{"compound": "tetragonal BaLa2FeS5", "space_group": "I4/mcm", "method": "r2SCAN meta-GGA", "main component V_zz of the EFG tensor at Ba [×10²¹ V/m²]": -3.97, "η of the EFG at Ba": 0.00, "magnitude of the Ba quadrupole coupling constant [MHz]": 22.6, "highest Ba NQR frequency [MHz]": 11.3, "main component V_zz of the EFG tensor at La [×10²¹ V/m²]": -3.52, "η of the EFG at La": 0.73}
{"compound": "orthorhombic OsMo7S16", "space_group": "Amm2", "method": "r2SCAN+rVV10", "volume [Å³ per atom]": 18.1}
{"compound": "monoclinic KCaGeCl5", "space_group": "C2/c", "method": "r2SCAN+rVV10", "energy above the convex hull [meV atom⁻¹]": 73, "cohesive energy [eV/atom]": 3.67, "crystal density [g/cm3]": 2.33}
{"compound": "orthorhombic SrCa2Te3", "space_group": "Immm", "system": "F_Te defect, 4j position, fractional coordinates 0.5, 0, 0.17, at the defect's most favourable allowed chemical potentials", "method": "r2SCAN+rVV10 with HSE06 band edges", "remark": "further charges may be stable", "formation energy with the Fermi level at midgap [eV]": 0.45}
{"compound": "trigonal BiGeTe3", "space_group": "P-31m", "method": "r2SCAN+rVV10", "crystal density [g/cm3]": 6.48, "energy above the convex hull of competing phases [meV atom⁻¹]": -28, "cohesive energy [eV/atom]": 3.01}
{"compound": "ZrSiO4", "space_group": "I41/amd", "system": "electrons", "method": "PBEsol on HSE06 bands", "μ_drift (300 K) [cm² V⁻¹ s⁻¹]": 5.2, "300 K thermoelectric weighted mobility (μ_W) [cm² V⁻¹ s⁻¹]": 170, "diffusivity at 300 K [cm²/s]": 0.13, "carrier momentum relaxation time τ_m at T = 300 K [fs]": 9.0, "acoustic phonon contribution to resistivity (to the nearest 5%)": 5, "conductivity effective mass m*_c at T = 300 K [m0]": 3.1}
{"compound": "rhombohedral RaGe7P12", "space_group": "R-3", "method": "r2SCAN meta-GGA", "nearest-neighbour spacing d(P–P) [angstrom]": 2.19, "distance between the nearest germanium and phosphorus atoms [angstrom]": 2.30, "distance between the nearest radium and phosphorus atoms [angstrom]": 3.58}
{"compound": "triclinic YSc3Hf", "space_group": "P-1", "method": "r2SCAN meta-GGA", "volume [Å³ per atom]": 25.7}
{"compound": "LaAg2Zn5", "space_group": "Immm", "method": "r2SCAN meta-GGA", "occupation n_3d per Zn atom": 10, "band center ε_3d − E_F of occupied Zn states [eV]": -7.44}
{"compound": "KTl2UBr8", "space_group": "P2/m", "method": "r2SCAN+rVV10", "electron mass parallel to the c-axis [m0]": 23}
{"compound": "orthorhombic silver metagermanate", "space_group": "Cmc21", "method": "r2SCAN + SOC", "remark": "The undoped crystal's own electrons and holes change the coefficient by 10 μV/K or more up to 10¹⁸ per cm³ at 300 K, up to 10²⁰ at 600 K and up to 10²⁰ at 900 K, and the second set's often at heavier doping and lower temperature too. Those values, of which some even have their sign reversed, hang on the gap, and on giving electrons and holes the same relaxation time. r2SCAN usually makes a gap too narrow. HSE06 gives these bands a gap of 1.18 eV", "c-axis Seebeck coefficient α_c (undoped, T = 300 K) [uV/K]": -367, "c-axis Seebeck coefficient α_c (undoped, T = 600 K) [uV/K]": -209, "c-axis Seebeck coefficient α_c (undoped, T = 900 K) [uV/K]": -158}
{"compound": "tetragonal Ba2Ag5Ga3", "space_group": "P-4m2", "method": "r2SCAN meta-GGA", "C_abs/V of a small sphere in water (400–700 nm) [μm²/μm³]": 26, "C_abs/V of a small sphere in water (700–1350 nm) [μm²/μm³]": 4.6}
{"compound": "hexagonal BaTcO3", "system": "600 K", "method": "r2SCAN meta-GGA", "cubic-to-harmonic force ratio in percent at classical thermal displacements": 22, "% of heat-carrying phonon scattering from 4ph processes": 11, "percentage contribution of tunneling to thermal conductivity": 20}
{"compound": "rhombohedral PaPu6O12", "space_group": "R-3", "method": "r2SCAN+U", "site-resolved magnetic moment (Pa) [Bohr magnetons]": 0.06}
{"compound": "monoclinic VRu2B", "space_group": "P21/m", "method": "r2SCAN meta-GGA", "net magnetization [Bohr magnetons per atom]": 0.00}
{"compound": "orthorhombic SrIn6Sn5", "space_group": "Immm", "method": "r2SCAN meta-GGA", "Bader volume averaged over Sr sites [Å³]": 20.9, "Bader volume averaged over In sites [Å³]": 27.6, "Bader volume averaged over Sn sites [Å³]": 29.2}